NaLa3In2Se8 (I-42d) / DFT (r2SCAN) / average volume per atom 29 Å3/atom
trigonal Cr1 Nd1 O6 Te1 (P$\bar{3}$1c) / r2SCAN+U / formation energy -2.4 eV atom⁻¹
chalcopyrite copper gallium sulfide (I$\bar{4}$2d) / DFT (r2SCAN) / conduction band edge slope dE_c/dT at 300 K with fixed lattice parameters -0.19 meV/K / zero-point renormalization of the conduction band minimum at fixed lattice parameters -42 meV / CBM renormalization at 300 K without thermal expansion -77 meV
tetragonal Pb1 Te5 Zn4 (I$\bar{4}$m2) / PBE0 / computed E$_{g}$ 1.9 eV